## orthorhombic Ga5NAs4 (space group Imm2), (100) surface plane, 7.7-Å-thick slab
DFT (r2SCAN) results
mean distance to the nearest neighbour: 2.225 Å
distance between the film's outermost nuclei: 6.514 Å
shortest distance between two atoms: 1.867 Å

## hexagonal CrMn2 (space group P63/mmc)
DFT (r2SCAN) results
states at the Fermi level: 0.59 per eV per atom

## trigonal Ti3Mn3O (space group P31m), superlattice, 1/1 stacking
MACE-MPA-0 (machine-learned potential) results
bulk modulus: 88 GPa

## monoclinic FePtSb4 (space group P2/m)
DFT (r2SCAN) results
mean Bader charge (Fe): 0.04 e
mean Bader charge (Pt): -0.88 e
mean Bader charge (Sb): 0.21 e

## cubic Sc2Rh6C (space group Fm-3m)
DFT (r2SCAN) results
plasma frequency: 5.11 eV
rms Fermi velocity: 5.02 ×10⁵ m/s
resistivity times mean free path: 9.76 ×10⁻¹⁶ Ω m²

## monoclinic Ga3AsSe3 (space group Cm)
r2SCAN and r2SCAN+rVV10 results
remark: signs depend on the cell's orientation
Pockels coefficient (r42): 3.43 pm/V
Pockels coefficient (r23): 3.29 pm/V
Pockels coefficient (r31): 2.25 pm/V
Pockels coefficient (r11): -2.19 pm/V
Pockels coefficient (r53): 2.16 pm/V
Pockels coefficient (r21): 1.18 pm/V

## orthorhombic Be2Ge3O8 (space group Pmn21)
DFT (r2SCAN) results
bulk modulus: 233 GPa

## orthorhombic HgZnTe2 (space group Pmn21), T = 300 K
r2SCAN+rVV10 results
frequency below which heat is carried in 100 nm grains (50%): 41 cm-1
frequency below which heat is carried in 100 nm grains (90%): 84 cm-1

## Cr19O48 (space group P-1)
r2SCAN+U results
remark: the magnetic order is undecided
largest atomic moment: 2.27 μB
magnetisation: 0.07 T
lead of parallel spins over the best other order: -3 meV per magnetic atom

## trigonal LaRuSbO6 (space group P312)
DFT (r2SCAN) results
energy above hull: 37 meV/atom
cohesive energy: 5.39 eV/atom
density: 6.09 g/cm³
formation energy with spin-orbit coupling: -2.078 eV/atom

## tetragonal Nb2VSn (space group P42/mmc)
DFT (r2SCAN) results
density: 8.27 g/cm³

## rhombohedral ScHf2Fe9 (space group R-3m), neutral vacant Hf site, supercell of 36 atoms
r2SCAN+rVV10 results
density of states within about 0.4 eV of the Fermi level: 0.644 states/eV per atom
spin polarisation near the Fermi level: -42.15 %
net spin moment of the cell: 57.37 μB
largest spin moment on one atom: 2.690 μB

## trigonal GdPtSbO6 (space group P312)
hybrid DFT (HSE06) results
calculated band gap: 4.1 eV

## La3CoGa5 (space group P-62m)
DFT (r2SCAN) results
states at the Fermi level: 0.68 per eV per atom

## triclinic Cs2(C6HO4Cl2)2(C6H2O4Cl2)·6H2O (space group P-1)
r2SCAN+rVV10 shifted to the HSE06 gap results
refractive index at 589 nm (at 61° from b): 2.26
refractive index at 589 nm (at 24° from a): 2.30
refractive index at 589 nm (at 24° from c): 3.17

## Pd4GaBi5 (space group C2/m)
DFT (r2SCAN) results
width of hyperbolic range: 0.00 eV
mean interband ε2 from 800 to 2500 nm: 44